Simulation summary

crystal; symmetry; system; experimental value; method; remark; result
FeMn2B2; P4/mbm; -; -; r²SCAN, harmonic, at constant volume; -; harmonic heat capacity at 298 K by r2SCAN 95.0 J/(mol K)
Al3In8Sr3; Immm; -; -; DFT-r2SCAN; -; "energy above hull 82 meV/atom; cohesive energy 2.86 eV/atom; states at Fermi level 0.38 per eV per atom; unenhanced Sommerfeld coefficient 12.5 mJ/(mol K²); density 5.70 g/cm³"
LiPr4Ge4; Pnma; -; -; DFT-r2SCAN; -; "energy above hull 0.0 meV/atom; states at Fermi level 0.42 per eV per atom; unenhanced Sommerfeld coefficient 8.82 mJ/(mol K²); density 6.16 g/cm³"
SrAs; P-62m; -; -; r²SCAN+rVV10; -; "isochoric heat capacity (50 K) 20.2 J/(mol K); isochoric heat capacity (100 K) 37.8 J/(mol K); isochoric heat capacity (200 K) 46.2 J/(mol K); isochoric heat capacity (298 K) 48.2 J/(mol K); isochoric heat capacity (600 K) 49.4 J/(mol K); isochoric heat capacity (1000 K) 49.8 J/(mol K)"
AuAgLaCa; F-43m; -; -; DFT-r2SCAN; -; "energy above hull 16 meV/atom; cohesive energy 3.66 eV/atom; states at Fermi level 0.73 per eV per atom; unenhanced Sommerfeld coefficient 6.88 mJ/(mol K²); density 7.83 g/cm³; formation energy with spin-orbit coupling -0.596 eV/atom"
Cu2Ni3La; P6/mmm; -; Sommerfeld coefficient 16.14 mJ/(mol K²) (Haucke compound, polycrystal, low-temperature calorimetry); DFT-r2SCAN; -; "energy above hull 1 meV/atom; cohesive energy 4.50 eV/atom; states at Fermi level 0.56 per eV per atom; unenhanced Sommerfeld coefficient 7.98 mJ/(mol K²); density 8.47 g/cm³"
Mg5Pt2Bi2; Cmce; -; -; DFT-r2SCAN; -; "energy above hull 87 meV/atom; cohesive energy 3.22 eV/atom; states at Fermi level 0.27 per eV per atom; unenhanced Sommerfeld coefficient 5.76 mJ/(mol K²); density 7.86 g/cm³; formation energy with spin-orbit coupling -0.481 eV/atom"
Zn2NiCo; Fm-3m; (110) face, 8.0 Å film; -; PBEsol+DMFT; -; electronic heat capacity coefficient γ 34.188 mJ/(mol K²)
CsK2Ho(PO4)2; P-3m1; -; -; DFT-r2SCAN; -; "vibrational entropy (50 K) 42 J/(mol K); vibrational entropy (100 K) 120 J/(mol K); vibrational entropy (200 K) 248 J/(mol K); vibrational entropy (298 K) 342 J/(mol K); vibrational entropy (600 K) 542 J/(mol K); vibrational entropy (1000 K) 708 J/(mol K)"
La5Ge2As; I4/mcm; -; -; DFT-r2SCAN; -; "energy above hull 91 meV/atom; cohesive energy 4.73 eV/atom; states at Fermi level 0.64 per eV per atom; unenhanced Sommerfeld coefficient 12.00 mJ/(mol K²); density 6.61 g/cm³"
NbMoPt6; Pmm2; -; -; DFT-r2SCAN; -; "energy above hull 11 meV/atom; cohesive energy 6.29 eV/atom; states at Fermi level 0.55 per eV per atom; unenhanced Sommerfeld coefficient 10.40 mJ/(mol K²); density 18.3 g/cm³; formation energy with spin-orbit coupling -0.499 eV/atom"
Co3Fe2Mn2; Imm2; -; -; PBEsol+DMFT; -; electronic heat capacity coefficient γ 55.216 mJ/(mol K²)
RhTa4; I4/m; -; -; PBEsol+DMFT; -; electronic heat capacity coefficient γ 8.530 mJ/(mol K²)
Zn4Ir; Im-3m; -; -; DFT-r2SCAN; -; "energy above hull 102 meV/atom; cohesive energy 2.75 eV/atom; states at Fermi level 0.48 per eV per atom; unenhanced Sommerfeld coefficient 5.70 mJ/(mol K²); density 8.10 g/cm³; formation energy with spin-orbit coupling -0.143 eV/atom"
AlInPAs; P-4m2; -; -; DFT-PBEsol; -; "lowest optical phonon at the zone centre (negative if imaginary) 53.50 cm⁻¹; mean linear thermal expansion coefficient at 300 K 4.144 10⁻⁶/K; mean Grüneisen parameter at 300 K 0.561; heat capacity at constant pressure at 300 K 89.68 J/(mol K); entropy at 298.15 K 120.24 J/(mol K)"
Co5Ta; Cmmm; on the lattice of TaRh5; -; PBEsol+DMFT; -; electronic heat capacity coefficient γ 135.00 mJ/(mol K²)
Ba2MnO4; I4/mmm; -; -; r²SCAN+U; -; "vibrational entropy (50 K) 11.9 J/(mol K); vibrational entropy (100 K) 45.5 J/(mol K); vibrational entropy (200 K) 113.4 J/(mol K); vibrational entropy (298 K) 168.0 J/(mol K); vibrational entropy (600 K) 278.6 J/(mol K); vibrational entropy (1000 K) 365.4 J/(mol K)"
Pt2V3Ti3; R32; -; -; DFT-r2SCAN; -; "energy above hull 0.0 meV/atom; cohesive energy 5.54 eV/atom; states at Fermi level 0.68 per eV per atom; unenhanced Sommerfeld coefficient 12.80 mJ/(mol K²); density 9.66 g/cm³; formation energy with spin-orbit coupling -0.619 eV/atom"
ZnPo; F-43m; -; -; r²SCAN+rVV10; -; "vibrational entropy (50 K) 19.6 J/(mol K); vibrational entropy (100 K) 42.6 J/(mol K); vibrational entropy (200 K) 73.0 J/(mol K); vibrational entropy (298 K) 92.2 J/(mol K); vibrational entropy (600 K) 126.4 J/(mol K); vibrational entropy (1000 K) 151.8 J/(mol K)"
AlCu4Sc; Cmmm; element: Sc; -; r²SCAN, harmonic, at constant volume; -; harmonic heat capacity at 298 K by r2SCAN 138.6 J/(mol K)
ZnCr; P4/mmm; -; -; PBEsol+DMFT; not the ground state; electronic heat capacity coefficient γ 5.390 mJ/(mol K²)
PtYCa2Ba; P4/mmm; -; -; DFT-r2SCAN; -; "energy above hull 78 meV/atom; cohesive energy 3.68 eV/atom; states at Fermi level 0.70 per eV per atom; unenhanced Sommerfeld coefficient 8.30 mJ/(mol K²); density 4.49 g/cm³; formation energy with spin-orbit coupling -0.464 eV/atom"
InV2TaC2; P6_3/mmc; -; -; DFT-r2SCAN; -; "energy above hull 8 meV/atom; cohesive energy 6.36 eV/atom; states at Fermi level 0.47 per eV per atom; unenhanced Sommerfeld coefficient 6.66 mJ/(mol K²); density 9.19 g/cm³; formation energy with spin-orbit coupling -0.542 eV/atom"
CaCo2O4; Pnma; -; -; r²SCAN, quasi-harmonic to first order, at constant pressure, with the electrons' part, if any; -; heat capacity at constant pressure at 300 K by r2SCAN 126.0 J/(mol K)